Computed values

r2SCAN meta-GGA run on InO (space group Pm-3m) finished: square root of the Fermi-surface average of v_F² = 5.08 10⁵ m/s, Drude plasma frequency for E ∥ a = 5.99 eV, plasma frequency along the b axis = 5.99 eV, ωp,c = 5.99 eV
r2SCAN meta-GGA run on Ca2Pd3Au (space group R-3m) finished: square root of the Fermi-surface average of v_F² = 5.94 10⁵ m/s, Drude plasma frequency for E ∥ a = 3.90 eV, plasma frequency along the b axis = 3.90 eV, ωp,c = 4.89 eV
r2SCAN meta-GGA run on YCo2Ga3 (space group Cmcm) finished: square root of the Fermi-surface average of v_F² = 2.94 10⁵ m/s, Drude plasma frequency for E ∥ a = 2.63 eV, plasma frequency along the b axis = 2.83 eV, ωp,c = 2.74 eV
r2SCAN meta-GGA run on Ta6Te5 (space group Cmcm) finished: square root of the Fermi-surface average of v_F² = 1.87 10⁵ m/s, Drude plasma frequency for E ∥ a = 0.32 eV, plasma frequency along the b axis = 0.75 eV, ωp,c = 1.96 eV, plasma energy ratio ħω_p(highest)/ħω_p(middle) from the r2SCAN meta-GGA = 2.6
r2SCAN meta-GGA run on BaTaO3 (space group Pm-3m) finished: square root of the Fermi-surface average of v_F² = 7.36 10⁵ m/s
r2SCAN meta-GGA run on β-MgPd3 finished: square root of the Fermi-surface average of v_F² = 4.79 10⁵ m/s, Drude plasma frequency for E ∥ a = 5.98 eV, plasma frequency along the b axis = 5.98 eV, ωp,c = 5.98 eV
r2SCAN meta-GGA run on B19 MoPt finished: square root of the Fermi-surface average of v_F² = 4.77 10⁵ m/s, Drude plasma frequency for E ∥ a = 5.31 eV, plasma frequency along the b axis = 6.31 eV, ωp,c = 3.56 eV
r2SCAN meta-GGA run on ZrFeAl (space group Imma) finished: square root of the Fermi-surface average of v_F² = 3.83 10⁵ m/s, Drude plasma frequency for E ∥ a = 3.81 eV, plasma frequency along the b axis = 2.77 eV, ωp,c = 4.06 eV